Computed values

Task: estimate the DFT (r2SCAN) result for AlNb₃(PO₄)₆ (space group R3, no. 146).
Answer: ratio of bulk to shear moduli (K/G) 1.95, speed of longitudinal sound waves 7.00 km/s, transverse acoustic velocity 3.86 km/s, mean acoustic wave velocity 4.30 km/s, Debye temperature θD 534 K and glass limit of κ_lat 1.4 W m⁻¹ K⁻¹

Task: estimate the DFT (r2SCAN) result for K₂NaTlF₆ (space group Fm-3m, no. 225).
Answer: ratio of bulk to shear moduli (K/G) 2.06, speed of longitudinal sound waves 4.11 km/s, transverse acoustic velocity 2.23 km/s, mean acoustic wave velocity 2.49 km/s, Debye temperature θD 292 K and glass limit of κ_lat 0.74 W m⁻¹ K⁻¹

Q: What does DFT (r2SCAN) give for Ti₆MoPd (space group I4/mmm, no. 139) (remark: metallic, and in good metals electrons carry most of the heat)?
A: The ratio of bulk to shear moduli (K/G) is 2.70, the speed of longitudinal sound waves is 5.65 km/s, the transverse acoustic velocity is 2.81 km/s, the mean acoustic wave velocity is 3.16 km/s, the Debye temperature θD is 370 K and the glass limit of κ_lat is 0.97 W m⁻¹ K⁻¹.

Q: What does DFT (r2SCAN) give for Ca₂IrSn₂ (space group C2/m, no. 12) (remark: metallic, and in good metals electrons carry most of the heat)?
A: The ratio of bulk to shear moduli (K/G) is 2.14, the speed of longitudinal sound waves is 3.86 km/s, the transverse acoustic velocity is 2.07 km/s, the mean acoustic wave velocity is 2.31 km/s, the Debye temperature θD is 234 K and the glass limit of κ_lat is 0.52 W m⁻¹ K⁻¹.